DFT results

Ca3Al2Si3O12 garnet; r²SCAN; energy of formation -3.31 eV/atom; vs measured: formation enthalpy -6624.9 kJ/mol (grossularite, 298.15 K)
In1 O3 Ti1 in #61; r²SCAN+U; energy of formation -2.60 eV/atom
RuNi3Al4 in Im-3m; PET-OMat-S (machine-learned potential); energy of formation -0.68 eV/atom
Ac1 Co1 O6 Sb1 in #5; r²SCAN+U; energy of formation -2.10 eV/atom